Calculated properties

r²SCAN predicts that La₄Tl₃ (space group I4/mmm) has a B0 of 43 GPa.